Calculations on monoclinic Hf5TiC2N4 [C2/m] with r2SCAN yield a shortest distance from C to its first shell of neighbours of 2.224 Å and a longest distance from C to its first shell of neighbours of 2.272 Å.